DFT results

Within r²SCAN+rVV10, CaAuAlF₁₀ in P3, no. 143 is found to have a barrier to sliding of 0.97 meV/Å² and a barrier to sliding, at the harder gap if there are two of 0.97 meV/Å².